DFT results

According to a dielectric-dependent hybrid with spin–orbit coupling, β-AlIn0.25Ga0.75O3/β-In0.25Ga1.75O3 on β-Ga2O3(−201) has an electron barrier from the first layer into the second of -0.661 eV, a calculated first layer's gap of 5.746 eV and a calculated second layer's gap of 4.871 eV. According to a dielectric-dependent hybrid with spin–orbit coupling, the junction between β-Ga0.75Al1.25O3 and β-Ga2O3 grown on β-Al1.5In0.25Ga0.25O3(001) has an electron barrier from the first layer into the second of -1.164 eV, a calculated first layer's gap of 6.568 eV and a calculated second layer's gap of 5.209 eV. At the a dielectric-dependent hybrid with spin–orbit coupling level, the junction between β-AlGaO3 and β-Ga1.5Al0.5O3 grown on β-Ga1.5Al0.5O3(010) shows an electron barrier from the first layer into the second of -0.616 eV, a calculated first layer's gap of 6.261 eV and a calculated second layer's gap of 5.583 eV. According to HSE06 with spin–orbit coupling, the junction between Ge0.75Si0.25 and Ge0.1875Si0.8125 grown on Ge0.75Si0.25(001) has an electron barrier from the first layer into the second of -0.547 eV, a hole barrier from the first layer into the second of 0.306 eV, a calculated first layer's gap of 0.925 eV and a calculated second layer's gap of 0.684 eV. At the HSE06 with spin–orbit coupling level, MgSe/CdSe on ZnTe(110) shows an electron barrier from the first layer into the second of -1.11 eV, a hole barrier from the first layer into the second of -0.739 eV, a calculated first layer's gap of 3.23 eV and a calculated second layer's gap of 1.38 eV. At the HSE06 with spin–orbit coupling level, the junction between Zn0.5625Mg0.4375S0.8125Te0.1875 and Ge grown on Ge(110) (remark: this method failed a lab check: barrier for electrons) shows an electron barrier from the first layer into the second of -0.141 eV. According to HSE06 with spin–orbit coupling, InP/In0.5Al0.5As on InAs(110) has an electron barrier from the first layer into the second of 0.159 eV, a hole barrier from the first layer into the second of -0.187 eV, a calculated first layer's gap of 0.844 eV and a calculated second layer's gap of 0.816 eV. According to HSE06 with spin–orbit coupling, the junction between InP and In0.1875Al0.3125Ga0.5As0.8125P0.1875 grown on InP(110) has an electron barrier from the first layer into the second of 0.0415 eV, a hole barrier from the first layer into the second of -0.347 eV, a calculated first layer's gap of 1.38 eV and a calculated second layer's gap of 1.08 eV.